| Formula | Space group | Method | Result |
|---|---|---|---|
| CoZn2Al6 | P-62m | DFT (LDA) | cell volume V (9 atoms) 130.1 Å³ |
| AuNi2Si | Fm-3m | SevenNet-0 (machine-learned potential) | unit cell volume (Z = 4) 204.3 Å³; volume per atom 12.77 Å³ |
| monoclinic CdNa$_{2}$Ge$_{2}$Se$_{6}$ | Cc | PBE+D3 | cell volume 1181 Å³; number of formula units Z 4 |
| tetragonal Ir$_{5}$Ta$_{4}$Hf | P4/mmm | DFT-r2SCAN | volume of the unit cell (Z = 1) 160.7 Å³; volume per atom 16.07 Å³ |